At the r2SCAN level, PbGeO3 (P2/c) shows a unit cell volume (Z = 12) of 976.8 Å³. According to PBEsol, the tantalum selenide Ta$_{2}$Se$_{5}$ (I4/mmm) has a unit cell volume of 546.3 Å³ and a number of atoms in the cell of 14. At the PBE level, zincblende BP (F-43m) shows a unit cell volume (8 atoms) of 94.26 Å³. According to HSE06+D3, Ga$_{6}$Te$_{5}$Se (Cm) has a unit cell volume of 715.1 Å³ and a number of atoms in the cell of 24. According to r2SCAN, the strontium rhodium boride SrRh$_{2}$B$_{2}$ (I4/mmm) has a unit cell volume of 160.2 Å³ and a number of formula units Z of 2. At the r2SCAN level, the silver barium fluoride AgBaF$_{6}$ (C2/m) shows a unit cell volume (Z = 2) of 238.7 Å³. According to r2SCAN, YCoSn intermetallic (Pnma) has a unit cell volume of 252.8 Å³ and a number of atoms in the cell of 12. At the r2SCAN level, HfTi3O8 (P-4m2) shows a unit cell volume of 121.8 Å³, a number of formula units Z of 1 and a volume per atom of 10.15 Å³.